Calculated properties

Calculations on YCrO4 (space group I41/a) with r2SCAN+U yield a root-mean-square displacement of yttrium along the c axis at 298 K of 0.066 Å, a u_rms of Y perpendicular to c at 298 K of 0.069 Å, a root-mean-square displacement of chromium along the c axis at 298 K of 0.074 Å, a u_rms of Cr perpendicular to c at 298 K of 0.060 Å, a root-mean-square displacement of oxygen along the c axis at 298 K of 0.083 Å and a u_rms of O perpendicular to c at 298 K of 0.084 Å.

With r2SCAN+rVV10, we obtain for Al2BeGe2As4 (space group R-3m, rhombohedral) a magnetic moment per atom of 0.0 Bohr magnetons per atom.

Calculations on ZrS2O6 (space group P-3m1, trigonal) with RPA@r2SCAN yield a formation enthalpy of -2.0 eV/atom.

With DFT (PBEsol), we obtain for Mn3BeO6 (space group R3, rhombohedral) a lowest ω_opt(Γ) (< 0 if imaginary) of 249.1 cm-1.

Calculations on barium aluminum tantalate (space group Fm-3m, cubic) (at a pressure of 8 GPa) with r2SCAN meta-GGA yield a lowest ω_opt(Γ) (< 0 if imaginary) of 150.3 cm-1, an average ε_∞ of 4.339, a directionally averaged long-wavelength refractive index of 2.083 and a Δn (n_e − n_o) of 0.000.

With r2SCAN meta-GGA, we obtain for AlAg2F5 (space group Immm, orthorhombic) a frequency of the highest phonon mode of 682 cm-1, a zone-center wavenumber ν_LO of the highest longitudinal mode of 682 cm-1, an average phonon wavenumber of 269 cm-1, a Debye characteristic temperature from the first moment of the phonon spectrum of 516 K, a maximum phonon gap of 34 cm-1 and a vibrational zero-point energy of 50.0 meV atom⁻¹.

Calculations on beta-gallium oxide (space group C2/m, monoclinic) (ε_biax = +3% in the (010) plane) with r2SCAN meta-GGA yield an energy relative to the unstrained structure of 21.39 meV atom⁻¹ and a mean biaxial stress (tension positive) of 10.50 GPa.

Calculations on Co2MnHfB2 (space group P6/mmm, hexagonal) with r2SCAN meta-GGA yield an average volume per atom of 10 Å^3/atom.

Calculations on BaNiSi2 (space group Pmmn) with r2SCAN meta-GGA yield a color coordinate L* of 71, an a* coordinate in CIELAB color space of 2, a colour coordinate b* of 0.00 and a chroma (C*_ab) of 2.

Calculations on PdSrGe2Si (space group I4mm, tetragonal) with r2SCAN meta-GGA (remark: metallic, and in good metals electrons carry most of the heat) yield a B/G of 2.38, a longitudinal sound velocity of 4.66 km s⁻¹, a shear wave velocity of 2.42 km s⁻¹, an average acoustic velocity of 2.70 km s⁻¹, a θ_Debye of 297 K and a κ_L,min of 0.72 W/m-K.

With r2SCAN meta-GGA, we obtain for YLu7O12 (space group I2_12_12_1, orthorhombic) a maximum polar-mode LO frequency ω_LO of 618 cm-1.

With r2SCAN meta-GGA, we obtain for PbCu3V2O8Cl2 (space group Ibam) a √⟨u_a²⟩ of Pb at 298 K of 0.139 Å, a Pb rms displacement from equilibrium along b, ⟨u_b²⟩^(1/2), at 298 K of 0.093 Å, a root-mean-square displacement of lead along the c axis at 298 K of 0.123 Å, a √⟨u_a²⟩ of Cu at 298 K of 0.091 Å, a Cu rms displacement from equilibrium along b, ⟨u_b²⟩^(1/2), at 298 K of 0.108 Å and a root-mean-square displacement of copper along the c axis at 298 K of 0.077 Å.

Calculations on Ga3PtSr (space group Cmcm, orthorhombic) with r2SCAN meta-GGA yield an imaginary dielectric function ε_2 (interband only) at 0.5 eV of 61, an imaginary dielectric function ε_2 (interband only) at 0.75 eV of 55, an imaginary dielectric function ε_2 (interband only) at 1 eV of 38, an imaginary dielectric function ε_2 (interband only) at 1.25 eV of 30, an imaginary dielectric function ε_2 (interband only) at 1.5 eV of 26 and an imaginary dielectric function ε_2 (interband only) at 2 eV of 22.

With r2SCAN+U, we obtain for CuAl2P4O14 (space group P2_1/c, monoclinic) a size of the Al NMR quadrupolar coupling C_Q of 2.71 MHz and a maximum aluminum nuclear quadrupole resonance (NQR) frequency of 0.792 MHz.

Calculations on 1T-vanadium(II) chloride with r2SCAN+U+rVV10 yield a C11 of 73.6 GPa, a C12 of 18.1 GPa, a C13 of 11.2 GPa, a C33 of 27.5 GPa, a C44 of 7.5 GPa and a C14 of -3.6 GPa.

With the RPA on a second structure type (on r2SCAN's orbitals), we obtain for chalcopyrite copper indium sulfide (space group I-42d, tetragonal) an E_rel (α-NaFeO2 type, RPA) of 154 meV atom⁻¹ and an absolute value of the energy difference ΔE with respect to the α-NaFeO2 structure type in the random-phase approximation of 154 meV atom⁻¹.